| Formula | Symmetry | Theory | Remark | Result |
|---|---|---|---|---|
| CuPt3O6 | Cmmm, no. 65 | DFT (r2SCAN) | elastically unstable | elastic constant (C44) -5.8 GPa; elastic constant (C55) 65.4 GPa; elastic constant (C66) 128 GPa |
| InGaSn | Fmmm, no. 69 | DFT (r2SCAN) | elastically unstable | elastic constant (C44) 0.4 GPa; elastic constant (C55) -0.6 GPa; elastic constant (C66) -0.8 GPa |
| ordered ScPt2Ga0.5Al0.5 | Amm2, no. 38 | DFT (r2SCAN) | - | elastic constant (C44) 84.0 GPa; elastic constant (C55) 50.5 GPa; elastic constant (C66) 55.3 GPa |
| C12H16FNO4 | P-1 | r²SCAN+rVV10 | - | elastic constant (C45) -3.8 GPa; elastic constant (C46) -0.3 GPa; elastic constant (C56) 1.4 GPa |
| ThMn2Si2 | I4/mmm, no. 139 | DFT (r2SCAN) | - | elastic constant (C11) 202 GPa; elastic constant (C12) 74.9 GPa; elastic constant (C13) 57.3 GPa; elastic constant (C33) 174 GPa; elastic constant (C44) 88.8 GPa; elastic constant (C66) 89.4 GPa |
| Y5Cu4Zn | P4/mmm, no. 123 | DFT (r2SCAN) | - | elastic constant (C11) 119 GPa; elastic constant (C12) 50.0 GPa; elastic constant (C13) 51.0 GPa; elastic constant (C33) 114 GPa; elastic constant (C44) 38.5 GPa; elastic constant (C66) 39.8 GPa |
| Ca2RuPt3Si4 | P-4m2, no. 115 | DFT (r2SCAN) | - | elastic constant (C11) 224 GPa; elastic constant (C12) 104 GPa; elastic constant (C13) 110 GPa; elastic constant (C33) 210 GPa; elastic constant (C44) 61.4 GPa; elastic constant (C66) 75.0 GPa |
| ScZr2AlN | P4/mmm, no. 123 | DFT (r2SCAN) | - | elastic constant (C11) 209 GPa; elastic constant (C12) 143 GPa; elastic constant (C13) 83.1 GPa; elastic constant (C33) 228 GPa; elastic constant (C44) 79.1 GPa; elastic constant (C66) 27.4 GPa |
| Sr3Ti2VO9 | C2/m, no. 12 | r²SCAN+U | - | elastic constant (C44) 114 GPa; elastic constant (C55) 120 GPa; elastic constant (C66) 116 GPa; elastic constant (C15) 7.7 GPa; elastic constant (C25) 1.6 GPa; elastic constant (C35) 2.4 GPa |
| CaPtInGa | C2/m | DFT (r2SCAN) | - | elastic constant (C44) 61.2 GPa; elastic constant (C55) 36.7 GPa; elastic constant (C66) 29.5 GPa; elastic constant (C15) -6.6 GPa; elastic constant (C25) 3.9 GPa; elastic constant (C35) -6.8 GPa |
| Tl2Cu3(SeO3)6 | P-1, no. 2 | DFT (r2SCAN) | - | elastic constant (C45) 2.1 GPa; elastic constant (C46) 0.7 GPa; elastic constant (C56) -3.0 GPa |
| ZnSn2F6 | P21/c | DFT (r2SCAN) | - | elastic constant (C11) 34.1 GPa; elastic constant (C12) 9.2 GPa; elastic constant (C13) 5.3 GPa; elastic constant (C22) 18.4 GPa; elastic constant (C23) 8.0 GPa; elastic constant (C33) 14.1 GPa |
| Co4Si5 | P2_1/m, no. 11 | DFT (r2SCAN) | - | elastic constant (C44) 146 GPa; elastic constant (C55) 142 GPa; elastic constant (C66) 132 GPa; elastic constant (C15) -10.6 GPa; elastic constant (C25) -3.3 GPa; elastic constant (C35) -3.1 GPa |
| BaV3(BO3)4 | P1, no. 1 | r²SCAN+U | - | elastic constant (C11) 357 GPa; elastic constant (C12) 115 GPa; elastic constant (C13) 107 GPa; elastic constant (C22) 270 GPa; elastic constant (C23) 101 GPa; elastic constant (C33) 251 GPa |
| Ir2Ga | P2/m | DFT (r2SCAN) | - | elastic constant (C11) 446 GPa; elastic constant (C12) 175 GPa; elastic constant (C13) 204 GPa; elastic constant (C22) 508 GPa; elastic constant (C23) 176 GPa; elastic constant (C33) 500 GPa |
| Ca2La3Pt2 | C2/m, no. 12 | DFT (r2SCAN) | - | elastic constant (C46) -1.1 GPa |
| Y2CoRu3 | R-3m, no. 166 | DFT (r2SCAN) | - | elastic constant (C11) 215 GPa; elastic constant (C12) 167 GPa; elastic constant (C13) 101 GPa; elastic constant (C33) 231 GPa; elastic constant (C44) 43.4 GPa; elastic constant (C14) 10.2 GPa |
| YBiO4 | P2/c, no. 13 | DFT (r2SCAN) | - | elastic constant (C46) -7.0 GPa |
| Ag2HgGeTe2Se2 | C2, no. 5 | r²SCAN+rVV10 | - | elastic constant (C46) 0.4 GPa |
| Y2Mn2C3 | C2/m, no. 12 | DFT (r2SCAN) | - | elastic constant (C11) 222 GPa; elastic constant (C12) 72.8 GPa; elastic constant (C13) 72.2 GPa; elastic constant (C22) 229 GPa; elastic constant (C23) 102 GPa; elastic constant (C33) 285 GPa |
| Zr5Bi3S | P6_3/mcm, no. 193 | DFT (r2SCAN) | - | elastic constant (C11) 193 GPa; elastic constant (C12) 86.5 GPa; elastic constant (C13) 72.6 GPa; elastic constant (C33) 153 GPa; elastic constant (C44) 46.1 GPa |
| CuV2O6 (copper metavanadate) | P-1, no. 2 | DFT (r2SCAN) | - | elastic constant (C11) 220 GPa; elastic constant (C12) 24.4 GPa; elastic constant (C13) 63.4 GPa; elastic constant (C22) 88.2 GPa; elastic constant (C23) 25.2 GPa; elastic constant (C33) 105 GPa |
| Ru4PdGa5 | P4/mmm, no. 123 | DFT (r2SCAN) | - | elastic constant (C11) 312 GPa; elastic constant (C12) 161 GPa; elastic constant (C13) 154 GPa; elastic constant (C33) 321 GPa; elastic constant (C44) 94.3 GPa; elastic constant (C66) 111 GPa |
| LaCu3 | Pnma, no. 62 | DFT (r2SCAN) | - | elastic constant (C11) 109 GPa; elastic constant (C12) 71.2 GPa; elastic constant (C13) 73.7 GPa; elastic constant (C22) 132 GPa; elastic constant (C23) 67.1 GPa; elastic constant (C33) 110 GPa |
| C12H16CoN2O8 | Imm2 | r²SCAN+rVV10 | - | elastic constant (C44) 18.5 GPa; elastic constant (C55) 6.3 GPa; elastic constant (C66) 0.4 GPa |
| La2Cu(SeO3)4 | P2_1/c, no. 14 | DFT (r2SCAN) | - | elastic constant (C11) 61.0 GPa; elastic constant (C12) 33.2 GPa; elastic constant (C13) 31.8 GPa; elastic constant (C22) 112 GPa; elastic constant (C23) 46.5 GPa; elastic constant (C33) 119 GPa |
| KWO(P2O7) | P2_1/c, no. 14 | r²SCAN+U | - | elastic constant (C11) 76.9 GPa; elastic constant (C12) 27.0 GPa; elastic constant (C13) 18.8 GPa; elastic constant (C22) 85.2 GPa; elastic constant (C23) 26.8 GPa; elastic constant (C33) 57.9 GPa |
| ZrOs2 | P6_3/mmc, no. 194 | DFT (r2SCAN) | - | elastic constant (C11) 438 GPa; elastic constant (C12) 214 GPa; elastic constant (C13) 203 GPa; elastic constant (C33) 407 GPa; elastic constant (C44) 80.2 GPa |
| Sr3MoN4 | C2/c | DFT (r2SCAN) | - | elastic constant (C46) 2.3 GPa |
| InTiMoO6 | P4_2nm, no. 102 | r²SCAN+U | - | elastic constant (C11) 282 GPa; elastic constant (C12) 189 GPa; elastic constant (C13) 164 GPa; elastic constant (C33) 388 GPa; elastic constant (C44) 90.6 GPa; elastic constant (C66) 193 GPa |
| La4Ni2InB6 | R-3m, no. 166 | DFT (r2SCAN) | - | elastic constant (C11) 232 GPa; elastic constant (C12) 31.0 GPa; elastic constant (C13) 35.1 GPa; elastic constant (C33) 143 GPa; elastic constant (C44) 52.2 GPa; elastic constant (C14) -2.1 GPa |
| Y5IrS4 | I4/mmm | DFT (r2SCAN) | - | elastic constant (C11) 155 GPa; elastic constant (C12) 92.9 GPa; elastic constant (C13) 43.0 GPa; elastic constant (C33) 165 GPa; elastic constant (C44) 39.5 GPa; elastic constant (C66) 91.1 GPa |